formula  symmetry  theory  result
Mg4Nb4FeRu3Ni4  P-43m  DFT-r2SCAN  volume of the conventional unit cell (16 atoms) 229.5 Å³; volume per atom 14.34 Å³
Be2 Hg1 Se4 Zn1  Cm, monoclinic  MACE-MPA-0+D3(BJ) (machine-learned potential)  volume of the conventional unit cell 337.3 Å³; number of formula units Z 2
Mo2 Nb3 Ti2  R-3m, rhombohedral  BEEF-vdW  volume of the conventional unit cell (hexagonal axes) 357.7 Å³; number of atoms in the cell 21; volume per atom 17.03 Å³
orthorhombic ZnGeN2  Pna21  PET-MAD-S 1.6 (machine-learned potential)  volume of the conventional unit cell (Z = 4) 181.5 Å³; volume per atom 11.35 Å³